Computed values

At the HSE06 level, tetragonal iron iridium oxide (FeIrO4) (space group #109) shows a unit cell volume (Z = 4) of 230.6 Å³ and a volume per atom of 9.610 Å³.
According to r2SCAN, tetragonal intermetallic BaCaCu (space group #129) has a unit cell volume of 202.7 Å³, a number of atoms in the cell of 6 and a volume per atom of 33.79 Å³.